Calculated properties

1. hexagonal titanium gold tin carbide Ti$_4$AuSnC$_2$ [No. 187]: MS-B86bl unit cell volume 115.0 Å³, number of formula units Z 1
2. monoclinic Sc-Cd-Ag compound Sc$_8$Cd$_3$Ag [No. 12]: DFT (r2SCAN) cell volume V 546.2 Å³, number of atoms in the cell 24, volume per atom 22.76 Å³
3. rhombohedral KNbO3 [R3m]: PET-OMat-S (machine-learned potential) unit-cell volume (hexagonal axes, Z = 3) 205.5 Å³
4. orthorhombic potassium niobium tungsten oxide KNbWO$_6$ [No. 46]: DFT (r2SCAN) unit cell volume (Z = 4) 568.8 Å³
5. monoclinic ordered MgGa$_{0.5}$Al$_{0.5}$InO$_4$ [No. 8]: DFT (PBEsol) unit cell volume 315.6 Å³, number of atoms in the cell 28
6. MgCd2Sn [P4/mmm]: MS1 cell volume 89.42 Å³, number of formula units Z 1
7. cubic rubidium lithium aluminum fluoride Rb$_2$LiAlF$_6$ [No. 225]: PET-OMat-S (machine-learned potential) cell volume (40 atoms) 555.7 Å³
8. monoclinic In$_4$Al$_2$AsPSb$_4$ [No. 5]: DFT (r2SCAN) conventional cell volume 725.8 Å³, number of formula units Z 2
9. W2Mo3Te6Cl6 [Cm]: r2SCAN+rVV10 unit cell volume (Z = 2) 852.7 Å³, volume per atom 25.08 Å³
10. tetragonal CsPr$_3$Ru$_6$Ir$_2$Si$_6$As$_2$ [No. 115]: DFT (r2SCAN) volume of the conventional unit cell 385.6 Å³, number of atoms in the cell 20
11. cubic KCdF3 [Pm-3m]: DFT (PBEsol) unit cell volume 84.03 Å³, number of formula units Z 1
12. tetragonal potassium sodium nickel oxide K$_9$NaNi$_5$O$_{10}$ [No. 79]: r2SCAN+U conventional cell volume 954.5 Å³, number of formula units Z 2, volume per atom 19.09 Å³
13. tetragonal Lu$_5$Se$_4$O [No. 139]: SOGGA11 cell volume V 423.8 Å³, number of formula units Z 2
14. monoclinic zirconium titanium nitride Zr$_3$TiN$_5$ [No. 8]: DFT (r2SCAN) unit-cell volume 225.7 Å³, number of formula units Z 2, volume per atom 12.54 Å³
15. monoclinic potassium technetium oxide KTc$_4$O$_8$ [No. 12]: DFT (r2SCAN) unit cell volume 303.2 Å³, number of formula units Z 2
16. Cu2HgSiSe3S [Pmn21]: r2SCAN+rVV10 volume of the conventional unit cell (Z = 2) 340.8 Å³
17. cubic ordered Ta$_{0.75}$Nb$_{0.25}$C [No. 221]: DFT (r2SCAN) unit cell volume 89.25 Å³, number of atoms in the cell 8
18. monoclinic strontium bismuth phosphide Sr$_3$BiP [No. 14]: r2SCAN+rVV10 unit cell volume 696.6 Å³, number of formula units Z 4, volume per atom 34.83 Å³
19. orthorhombic Zr$_2$Pb$_2$CGe$_3$ [No. 25]: hybrid DFT (HSE06) cell volume 208.9 Å³, number of formula units Z 1
20. tetragonal rubidium tin telluride Rb$_2$SnTe$_5$ [No. 140]: r2SCAN+rVV10 unit cell volume 1168 Å³, number of formula units Z 4, volume per atom 36.50 Å³
21. trigonal barium strontium zirconium oxide BaSr$_2$Zr$_3$O$_9$ [No. 164]: AM05 cell volume (15 atoms) 214.9 Å³
22. orthorhombic Ti$_2$Nb$_2$SeS [No. 74]: vdW-DF3-opt2 cell volume V 419.6 Å³, number of formula units Z 4
23. trigonal Pt-Ag-Bi compound PtAgBi$_2$ [No. 164]: PET-OMAD-S (machine-learned potential) conventional cell volume 95.30 Å³, number of atoms in the cell 4
24. Ca2Rh3O8 [C2/m]: DFT (r2SCAN) conventional cell volume (26 atoms) 328.9 Å³, volume per atom 12.65 Å³